Simulation summary

compound, symmetry, functional, result
tetragonal Mg3BN3, "P4/mmm, no. 123", SOGGA11, unit cell volume (Z = 1) 74.72 Å³
tetragonal LaZnGeO, "P4/nmm, no. 129", DFT-r2SCAN, unit-cell volume 153.2 Å³; number of atoms in the cell 8; volume per atom 19.15 Å³
monoclinic ordered CdSe0.5Te0.5, "Cm, no. 8", DFT-HSE06, unit cell volume (16 atoms) 513.3 Å³
cubic NpNi, "Fd-3m, no. 227", DFT-r2SCAN, cell volume (Z = 8) 239.5 Å³; volume per atom 14.97 Å³